Compound  Space group  Method  Result
CoVAs  #129  DFT (PBEsol)  unit cell volume 76.60 Å³; number of atoms in the cell 6; volume per atom 12.77 Å³
gamma-KNO$_3$  -  r²SCAN+rVV10  unit cell volume (hexagonal axes) 213.6 Å³; number of formula units Z 3
ZrSiC$_2$  #186  DFT (PBE)  unit cell volume (8 atoms) 107.4 Å³; volume per atom 13.42 Å³
SnSiO$_4$  #82  PET-OMAD-S (machine-learned potential)  unit cell volume 213.6 Å³; number of formula units Z 2
CuSnO3  R-3  DFT (r2SCAN)  unit cell volume (hexagonal axes) 339.2 Å³; number of formula units Z 6
Bi$_5$O$_4$S$_2$Cl$_3$  #107  r²SCAN+rVV10  unit cell volume 556.6 Å³; number of atoms in the cell 28
HfLiRbSe$_3$  #63  r²SCAN+rVV10  unit cell volume (24 atoms) 601.9 Å³
Sb2Te3  Pnma  PBE+D3(BJ)  unit cell volume 633.0 Å³; number of atoms in the cell 20
Cd$_5$ZnTe$_6$  #146  MACE-MPA-0+D3(BJ) (machine-learned potential)  unit cell volume (hexagonal axes) 1221 Å³; number of formula units Z 3; volume per atom 33.92 Å³
VOF  P41212  DFT (r2SCAN)  unit cell volume (12 atoms) 130.8 Å³
rhombohedral BiBa$_2$SbO$_6$  -  r²SCANh  unit cell volume (hexagonal axes) 467.7 Å³; number of atoms in the cell 30; volume per atom 15.59 Å³
In$_3$AsP$_2$  #9  GFN1-xTB (tight binding)  unit cell volume (24 atoms) 648.4 Å³; volume per atom 27.02 Å³